formula	symmetry	theory	remark	result
triclinic ZnAl$_{2}$SeS$_{3}$	No. 1	DFT-r2SCAN	signs depend on the cell's orientation	ionic contribution to the Pockels coefficient r$_{41}$ 0.31 pm/V; ionic contribution to the Pockels coefficient r$_{52}$ 0.28 pm/V; ionic contribution to the Pockels coefficient r$_{63}$ 0.15 pm/V; ionic contribution to the Pockels coefficient r$_{51}$ -0.08 pm/V; ionic contribution to the Pockels coefficient r$_{53}$ 0.06 pm/V; ionic contribution to the Pockels coefficient r$_{11}$ 0.11 pm/V
monoclinic BaTa$_{2}$N$_{4}$	No. 9	DFT-r2SCAN	signs depend on the cell's orientation	ionic contribution to the Pockels coefficient r$_{11}$ -2.29 pm/V; ionic contribution to the Pockels coefficient r$_{23}$ -1.58 pm/V; ionic contribution to the Pockels coefficient r$_{42}$ -0.78 pm/V; ionic contribution to the Pockels coefficient r$_{31}$ 0.68 pm/V; ionic contribution to the Pockels coefficient r$_{53}$ 0.46 pm/V; ionic contribution to the Pockels coefficient r$_{33}$ 0.08 pm/V
hexagonal BaSnGe$_{3}$O$_{9}$	No. 188	DFT-r2SCAN	signs depend on the cell's orientation	ionic contribution to the Pockels coefficient r$_{22}$ -0.67 pm/V
RbZnBe3F9	P-6c2	DFT-r2SCAN	signs depend on the cell's orientation	ionic contribution to the Pockels coefficient r$_{22}$ -0.38 pm/V
InGaTe3	Cc	r²SCAN and r²SCAN+rVV10	signs depend on the cell's orientation	ionic contribution to the Pockels coefficient r$_{33}$ -3.88 pm/V; ionic contribution to the Pockels coefficient r$_{21}$ -1.28 pm/V; ionic contribution to the Pockels coefficient r$_{62}$ -0.77 pm/V; ionic contribution to the Pockels coefficient r$_{23}$ 2.42 pm/V; ionic contribution to the Pockels coefficient r$_{42}$ 0.72 pm/V; ionic contribution to the Pockels coefficient r$_{51}$ 0.39 pm/V
AuBrF6	P21	r²SCAN and r²SCAN+rVV10	signs depend on the cell's orientation	ionic contribution to the Pockels coefficient r$_{12}$ 0.77 pm/V; ionic contribution to the Pockels coefficient r$_{32}$ 0.19 pm/V; ionic contribution to the Pockels coefficient r$_{43}$ 0.05 pm/V; ionic contribution to the Pockels coefficient r$_{63}$ 0.00 pm/V; ionic contribution to the Pockels coefficient r$_{61}$ -1.68 pm/V; ionic contribution to the Pockels coefficient r$_{22}$ -1.51 pm/V
rhombohedral YCuSc$_{4}$S$_{8}$	No. 160	DFT-r2SCAN	signs depend on the cell's orientation	ionic contribution to the Pockels coefficient r$_{33}$ 0.71 pm/V; ionic contribution to the Pockels coefficient r$_{51}$ -0.55 pm/V; ionic contribution to the Pockels coefficient r$_{22}$ 0.52 pm/V; ionic contribution to the Pockels coefficient r$_{13}$ -1.15 pm/V
CaH4C4O6	C2221	DFT-r2SCAN	signs depend on the cell's orientation	ionic contribution to the Pockels coefficient r$_{41}$ 0.61 pm/V; ionic contribution to the Pockels coefficient r$_{63}$ -0.19 pm/V; ionic contribution to the Pockels coefficient r$_{52}$ -0.37 pm/V
orthorhombic Li$_{2}$VO$_{2}$(PO$_{4}$)	No. 33	DFT-r2SCAN	signs depend on the cell's orientation	ionic contribution to the Pockels coefficient r$_{42}$ 1.20 pm/V; ionic contribution to the Pockels coefficient r$_{23}$ 0.90 pm/V; ionic contribution to the Pockels coefficient r$_{13}$ -0.92 pm/V; ionic contribution to the Pockels coefficient r$_{51}$ -0.92 pm/V; ionic contribution to the Pockels coefficient r$_{33}$ 1.07 pm/V
MgCdSe2	R3m	r²SCAN and r²SCAN+rVV10	signs depend on the cell's orientation	ionic contribution to the Pockels coefficient r$_{22}$ -0.35 pm/V; ionic contribution to the Pockels coefficient r$_{33}$ -0.13 pm/V; ionic contribution to the Pockels coefficient r$_{13}$ -0.40 pm/V; ionic contribution to the Pockels coefficient r$_{51}$ -0.31 pm/V
monoclinic Li$_{2}$ZnSnSe$_{4}$	No. 7	DFT-r2SCAN	signs depend on the cell's orientation	ionic contribution to the Pockels coefficient r$_{11}$ -0.22 pm/V; ionic contribution to the Pockels coefficient r$_{21}$ -0.01 pm/V; ionic contribution to the Pockels coefficient r$_{62}$ 0.00 pm/V; ionic contribution to the Pockels coefficient r$_{31}$ -0.08 pm/V; ionic contribution to the Pockels coefficient r$_{53}$ 0.00 pm/V; ionic contribution to the Pockels coefficient r$_{42}$ 0.07 pm/V
Zn$_{2}$SiO$_{4}$ phase II	-	DFT-r2SCAN	signs depend on the cell's orientation	ionic contribution to the Pockels coefficient r$_{63}$ -0.10 pm/V; ionic contribution to the Pockels coefficient r$_{41}$ 0.08 pm/V
lithium aluminum selenide	Pna2₁	DFT-r2SCAN	signs depend on the cell's orientation	ionic contribution to the Pockels coefficient r$_{42}$ -0.24 pm/V; ionic contribution to the Pockels coefficient r$_{51}$ -0.31 pm/V; ionic contribution to the Pockels coefficient r$_{23}$ -0.28 pm/V; ionic contribution to the Pockels coefficient r$_{13}$ -0.34 pm/V; ionic contribution to the Pockels coefficient r$_{33}$ 0.91 pm/V
orthorhombic ZnGeN2	Pna21	DFT-r2SCAN	signs depend on the cell's orientation	ionic contribution to the Pockels coefficient r$_{51}$ -0.13 pm/V; ionic contribution to the Pockels coefficient r$_{42}$ -0.18 pm/V; ionic contribution to the Pockels coefficient r$_{33}$ 0.45 pm/V; ionic contribution to the Pockels coefficient r$_{23}$ -0.40 pm/V; ionic contribution to the Pockels coefficient r$_{13}$ -0.38 pm/V
BaMg2Ga2N4	Cm	DFT-r2SCAN	signs depend on the cell's orientation	ionic contribution to the Pockels coefficient r$_{31}$ -1.20 pm/V; ionic contribution to the Pockels coefficient r$_{62}$ 0.97 pm/V; ionic contribution to the Pockels coefficient r$_{33}$ 1.11 pm/V; ionic contribution to the Pockels coefficient r$_{53}$ -0.92 pm/V; ionic contribution to the Pockels coefficient r$_{11}$ -0.95 pm/V; ionic contribution to the Pockels coefficient r$_{21}$ 0.20 pm/V
orthorhombic ZnGaON	No. 26	DFT-r2SCAN	signs depend on the cell's orientation	ionic contribution to the Pockels coefficient r$_{33}$ 0.87 pm/V; ionic contribution to the Pockels coefficient r$_{23}$ -0.46 pm/V; ionic contribution to the Pockels coefficient r$_{42}$ -0.45 pm/V; ionic contribution to the Pockels coefficient r$_{13}$ -0.22 pm/V; ionic contribution to the Pockels coefficient r$_{51}$ 0.20 pm/V
cubic SiO$_{2}$	No. 217	DFT-r2SCAN	signs depend on the cell's orientation	ionic contribution to the Pockels coefficient r$_{41}$ -0.04 pm/V
orthorhombic AlPS$_{4}$	No. 23	r²SCAN and r²SCAN+rVV10	signs depend on the cell's orientation	ionic contribution to the Pockels coefficient r$_{41}$ 0.00 pm/V; ionic contribution to the Pockels coefficient r$_{52}$ 0.10 pm/V; ionic contribution to the Pockels coefficient r$_{63}$ 0.20 pm/V
hexagonal BaSr$_{2}$Y$_{6}$O$_{12}$	No. 174	DFT-r2SCAN	signs depend on the cell's orientation	ionic contribution to the Pockels coefficient r$_{22}$ 0.51 pm/V; ionic contribution to the Pockels coefficient r$_{11}$ -0.04 pm/V
monoclinic Na$_{4}$SnO$_{3}$	No. 9	DFT-r2SCAN	signs depend on the cell's orientation	ionic contribution to the Pockels coefficient r$_{51}$ -0.12 pm/V; ionic contribution to the Pockels coefficient r$_{13}$ -0.25 pm/V; ionic contribution to the Pockels coefficient r$_{31}$ 0.08 pm/V; ionic contribution to the Pockels coefficient r$_{53}$ 0.27 pm/V; ionic contribution to the Pockels coefficient r$_{11}$ 0.40 pm/V; ionic contribution to the Pockels coefficient r$_{23}$ -0.07 pm/V
monoclinic SeS	No. 5	r²SCAN and r²SCAN+rVV10	signs depend on the cell's orientation	ionic contribution to the Pockels coefficient r$_{63}$ -0.21 pm/V; ionic contribution to the Pockels coefficient r$_{22}$ -0.77 pm/V; ionic contribution to the Pockels coefficient r$_{52}$ -0.26 pm/V; ionic contribution to the Pockels coefficient r$_{41}$ 0.22 pm/V; ionic contribution to the Pockels coefficient r$_{12}$ 0.69 pm/V; ionic contribution to the Pockels coefficient r$_{43}$ -0.73 pm/V
Cd2SeS	I-42d	r²SCAN and r²SCAN+rVV10	signs depend on the cell's orientation	ionic contribution to the Pockels coefficient r$_{41}$ 1.00 pm/V; ionic contribution to the Pockels coefficient r$_{63}$ 0.98 pm/V
Mg2TeS	R3m	r²SCAN and r²SCAN+rVV10	signs depend on the cell's orientation	ionic contribution to the Pockels coefficient r$_{13}$ 0.14 pm/V; ionic contribution to the Pockels coefficient r$_{33}$ 1.46 pm/V; ionic contribution to the Pockels coefficient r$_{51}$ -0.28 pm/V; ionic contribution to the Pockels coefficient r$_{22}$ -0.45 pm/V
orthorhombic Nd$_{4}$O$_{4}$Se$_{3}$	No. 38	DFT-r2SCAN	signs depend on the cell's orientation	ionic contribution to the Pockels coefficient r$_{51}$ 4.23 pm/V; ionic contribution to the Pockels coefficient r$_{13}$ 5.51 pm/V; ionic contribution to the Pockels coefficient r$_{33}$ 0.72 pm/V; ionic contribution to the Pockels coefficient r$_{42}$ 0.08 pm/V; ionic contribution to the Pockels coefficient r$_{23}$ -0.07 pm/V
orthorhombic ordered SnSe$_{0.5}$S$_{0.5}$	No. 31	r²SCAN and r²SCAN+rVV10	signs depend on the cell's orientation	ionic contribution to the Pockels coefficient r$_{33}$ -3.93 pm/V; ionic contribution to the Pockels coefficient r$_{51}$ -2.83 pm/V; ionic contribution to the Pockels coefficient r$_{13}$ -2.60 pm/V; ionic contribution to the Pockels coefficient r$_{23}$ 0.68 pm/V; ionic contribution to the Pockels coefficient r$_{42}$ -0.85 pm/V
Zn3In2O6	R3m	DFT-r2SCAN	signs depend on the cell's orientation	ionic contribution to the Pockels coefficient r$_{33}$ 4.58 pm/V; ionic contribution to the Pockels coefficient r$_{13}$ 3.29 pm/V; ionic contribution to the Pockels coefficient r$_{51}$ -0.01 pm/V; ionic contribution to the Pockels coefficient r$_{22}$ -0.34 pm/V
alpha-Ge$_{3}$N$_{4}$	-	DFT-r2SCAN	signs depend on the cell's orientation	ionic contribution to the Pockels coefficient r$_{11}$ -0.02 pm/V; ionic contribution to the Pockels coefficient r$_{13}$ 0.01 pm/V; ionic contribution to the Pockels coefficient r$_{51}$ -0.01 pm/V; ionic contribution to the Pockels coefficient r$_{33}$ 0.21 pm/V
orthorhombic ordered MgTe$_{0.75}$S$_{0.25}$	No. 31	r²SCAN and r²SCAN+rVV10	signs depend on the cell's orientation	ionic contribution to the Pockels coefficient r$_{33}$ -1.20 pm/V; ionic contribution to the Pockels coefficient r$_{51}$ 0.28 pm/V; ionic contribution to the Pockels coefficient r$_{42}$ 0.31 pm/V; ionic contribution to the Pockels coefficient r$_{23}$ 0.33 pm/V; ionic contribution to the Pockels coefficient r$_{13}$ 0.38 pm/V
orthorhombic Ga$_{2}$Te$_{3}$	No. 44	r²SCAN and r²SCAN+rVV10	signs depend on the cell's orientation	ionic contribution to the Pockels coefficient r$_{13}$ 1.22 pm/V; ionic contribution to the Pockels coefficient r$_{51}$ -0.06 pm/V; ionic contribution to the Pockels coefficient r$_{33}$ 0.87 pm/V; ionic contribution to the Pockels coefficient r$_{42}$ 0.14 pm/V; ionic contribution to the Pockels coefficient r$_{23}$ 0.53 pm/V
hexagonal Sr$_{4}$Zn$_{3}$F$_{14}$	No. 189	DFT-r2SCAN	signs depend on the cell's orientation	ionic contribution to the Pockels coefficient r$_{11}$ -0.45 pm/V
YZrF7	P21	DFT-r2SCAN	signs depend on the cell's orientation	ionic contribution to the Pockels coefficient r$_{22}$ 0.56 pm/V; ionic contribution to the Pockels coefficient r$_{12}$ -0.22 pm/V; ionic contribution to the Pockels coefficient r$_{32}$ 0.21 pm/V; ionic contribution to the Pockels coefficient r$_{43}$ 0.09 pm/V; ionic contribution to the Pockels coefficient r$_{52}$ 0.06 pm/V; ionic contribution to the Pockels coefficient r$_{41}$ -0.07 pm/V